1. CsKTl₂Pb₂ (#99): DFT-HSE06 volume of the unit cell 242.4 Å³, number of formula units Z 1
2. Sr₂MgBi₂ (#36): r2SCAN+rVV10 volume of the unit cell (Z = 4) 705.0 Å³
3. InGaTe₃ (#36): PET-OMat-S+D3(BJ) (machine-learned potential) volume of the unit cell (20 atoms) 634.7 Å³
4. AgGaSn2 (P4/mmm): PET-MAD-S 1.6 (machine-learned potential) volume of the unit cell (Z = 1) 88.86 Å³
5. K₆Au₂I₃Cl (#12): r2SCAN+rVV10 volume of the unit cell 917.3 Å³, number of atoms in the cell 24, volume per atom 38.22 Å³
6. C6H16Al2Cl4N2 (P-1): HSE06+D3(BJ) volume of the unit cell (30 atoms) 336.3 Å³
7. ordered InSe₀.₈₇₅S₀.₁₂₅ (#6): rev-vdW-DF2 volume of the unit cell 471.3 Å³, number of atoms in the cell 16
8. InGe₃N₃ (#11): DFT-r2SCAN volume of the unit cell (56 atoms) 864.6 Å³, volume per atom 15.44 Å³
9. Y₂Cu₄GaSi₃ (#115): DFT-r2SCAN volume of the unit cell 158.1 Å³, number of formula units Z 1
10. LiBa2AgSb2 (P-6m2): DFT-r2SCAN volume of the unit cell 191.4 Å³, number of atoms in the cell 6, volume per atom 31.90 Å³
11. Gd₂O₂(SO₄) (#15): DFT-r2SCAN volume of the unit cell 439.6 Å³, number of formula units Z 4
12. CrV₂O₅ (#9): DFT-r2SCAN volume of the unit cell 321.9 Å³, number of formula units Z 4
13. VTi₃C₂Si₂ (#25): HISS volume of the unit cell (8 atoms) 103.5 Å³
14. K₂SnCl₄·H₂O (#62): r2SCAN+rVV10 volume of the unit cell (40 atoms) 860.8 Å³, volume per atom 21.52 Å³
15. AlScO₃ (#156): PBE+D3(BJ) volume of the unit cell (Z = 1) 55.73 Å³
16. Ruddlesden-Popper barium orthostannate: DFT-r2SCAN volume of the unit cell (Z = 2) 230.6 Å³